DFT results

HSE06 + spin-orbit coupling run on orthorhombic strontium tetraborate in Pmn2₁, holes finished: Seebeck coefficient at 300 K (doping 1e+18 per cm³) = 755 μV/K, Seebeck coefficient at 300 K (doping 1e+19 per cm³) = 556 μV/K, Seebeck coefficient at 300 K (doping 1e+20 per cm³) = 358 μV/K, Seebeck coefficient at 300 K (doping 1e+21 per cm³) = 164 μV/K
r²SCAN + spin-orbit coupling run on BiSbTe3 in P21/m, electrons (remark: The undoped crystal's own electrons and holes change the coefficient by 10 μV/K or more up to 10¹⁸ per cm³ at 300 K, up to 10¹⁹ at 600 K and up to 10²⁰ at 900 K, and the second set's often at heavier doping and lower temperature too. Those values hang on the gap, and on giving electrons and holes the same relaxation time. r2SCAN usually makes a gap too narrow. HSE06 gives these bands a gap of 0.33 eV) finished: Seebeck coefficient at 300 K (doping 1e+18 per cm³) = -368 μV/K, Seebeck coefficient at 300 K (doping 1e+19 per cm³) = -287 μV/K, Seebeck coefficient at 300 K (doping 1e+20 per cm³) = -108 μV/K, Seebeck coefficient at 300 K (doping 1e+21 per cm³) = -25 μV/K
HSE06 + spin-orbit coupling run on hexagonal intermetallic LaZnSn in P6₃/mmc, holes finished: Seebeck coefficient at 300 K (doping 1e+18 per cm³) = -17 μV/K, Seebeck coefficient at 300 K (doping 1e+19 per cm³) = -17 μV/K, Seebeck coefficient at 300 K (doping 1e+20 per cm³) = -18 μV/K
HSE06 + spin-orbit coupling run on orthorhombic intermetallic BaPb in Cmcm, n-type conduction finished: Seebeck coefficient at 300 K (doping 1e+18 per cm³) = -6 μV/K, Seebeck coefficient at 300 K (doping 1e+19 per cm³) = -6 μV/K, Seebeck coefficient at 300 K (doping 1e+20 per cm³) = -6 μV/K, Seebeck coefficient at 300 K (doping 1e+21 per cm³) = -8 μV/K
HSE06 + spin-orbit coupling run on monoclinic LaScGeO₅ in C2/c, holes finished: Seebeck coefficient at 300 K (doping 1e+18 per cm³) = 651 μV/K, Seebeck coefficient at 300 K (doping 1e+19 per cm³) = 455 μV/K, Seebeck coefficient at 300 K (doping 1e+20 per cm³) = 273 μV/K, Seebeck coefficient at 300 K (doping 1e+21 per cm³) = 154 μV/K
HSE06 + spin-orbit coupling run on tetragonal LaYS₂F₂ in P4mm, holes finished: Seebeck coefficient at 300 K (doping 1e+18 per cm³) = 496 μV/K, Seebeck coefficient at 300 K (doping 1e+19 per cm³) = 305 μV/K, Seebeck coefficient at 300 K (doping 1e+20 per cm³) = 153 μV/K, Seebeck coefficient at 300 K (doping 1e+21 per cm³) = 69 μV/K
r²SCAN + spin-orbit coupling run on Ca2MgSi2O7 in P-421m, holes finished: Seebeck coefficient at 300 K (doping 1e+18 per cm³) = 761 μV/K, Seebeck coefficient at 300 K (doping 1e+19 per cm³) = 563 μV/K, Seebeck coefficient at 300 K (doping 1e+20 per cm³) = 367 μV/K, Seebeck coefficient at 300 K (doping 1e+21 per cm³) = 185 μV/K
r²SCAN + spin-orbit coupling run on orthorhombic BaBiO(BO₃) in Pnma, holes (remark: The holes are so heavy that they may hop rather than move in bands, which the calculation assumes) finished: Seebeck coefficient at 300 K (doping 1e+18 per cm³) = 778 μV/K, Seebeck coefficient at 300 K (doping 1e+19 per cm³) = 579 μV/K, Seebeck coefficient at 300 K (doping 1e+20 per cm³) = 381 μV/K, Seebeck coefficient at 300 K (doping 1e+21 per cm³) = 183 μV/K
HSE06 + spin-orbit coupling run on tetragonal cesium potassium palladium fluoride (CsK₂PdF₅) in P4/mbm, holes (remark: The holes are so heavy that they may hop rather than move in bands, which the calculation assumes) finished: Seebeck coefficient at 300 K (doping 1e+18 per cm³) = 799 μV/K, Seebeck coefficient at 300 K (doping 1e+19 per cm³) = 600 μV/K, Seebeck coefficient at 300 K (doping 1e+20 per cm³) = 402 μV/K, Seebeck coefficient at 300 K (doping 1e+21 per cm³) = 203 μV/K
r²SCAN + spin-orbit coupling run on Pb3Zr2TiO9 in Cm, electrons finished: Seebeck coefficient at 300 K (doping 1e+18 per cm³) = -496 μV/K, Seebeck coefficient at 300 K (doping 1e+19 per cm³) = -304 μV/K, Seebeck coefficient at 300 K (doping 1e+20 per cm³) = -149 μV/K, Seebeck coefficient at 300 K (doping 1e+21 per cm³) = -55 μV/K
HSE06 + spin-orbit coupling run on orthorhombic sodium yttrium borohydride in Cmcm, holes finished: Seebeck coefficient at 300 K (doping 1e+18 per cm³) = 752 μV/K, Seebeck coefficient at 300 K (doping 1e+19 per cm³) = 554 μV/K, Seebeck coefficient at 300 K (doping 1e+20 per cm³) = 355 μV/K, Seebeck coefficient at 300 K (doping 1e+21 per cm³) = 154 μV/K
HSE06 + spin-orbit coupling run on rhombohedral ordered Cs₂K₀.₅Li₀.₅GaF₆ in R-3m, n-type conduction finished: Seebeck coefficient at 300 K (doping 1e+18 per cm³) = -396 μV/K, Seebeck coefficient at 300 K (doping 1e+19 per cm³) = -206 μV/K, Seebeck coefficient at 300 K (doping 1e+20 per cm³) = -65 μV/K